First-principles data

| compound | space group | method | result |
|---|---|---|---|
| InRuZrSc | P4mm, #99 | PBEsol+DMFT | Sommerfeld coefficient γ 0.996 mJ/(mol K²) |
| ZrMoP | P-62m | r2SCAN meta-GGA | constant-volume heat capacity (Cv, 50 K) 9.3 J/(mol K); constant-volume heat capacity (Cv, 100 K) 33.6 J/(mol K); constant-volume heat capacity (Cv, 200 K) 58.2 J/(mol K); constant-volume heat capacity (Cv, 298 K) 66.6 J/(mol K); constant-volume heat capacity (Cv, 600 K) 72.6 J/(mol K); constant-volume heat capacity (Cv, 1000 K) 74.1 J/(mol K) |